r2SCAN+rVV10 predicts that PbTaSe2 (P-6m2) has a ρ of 9.41 g/cm3, an energy above the convex hull of competing phases of -29 meV/atom, a crystal binding energy relative to isolated atoms of 4.98 eV/atom and an electronic density of states at the Fermi level N(E_F) of 0.43 per eV per atom.
DD-RSH-CAM gives KLi2PS4 (I-42m) a theoretical DD-RSH-CAM direct–fundamental gap difference E_g,dir − E_g of 0.00 eV.
r²SCAN predicts that CeFeSi2 (P21/m, No. 11) has a ρ of 6.12 g/cm3, a crystal binding energy relative to isolated atoms of 5.09 eV/atom and an electronic density of states at the Fermi level N(E_F) of 0.671 per eV per atom.
r2SCAN+rVV10 gives Li2CaIn (Fm-3m, No. 225) a theoretical band gap E_g of 0.00 eV.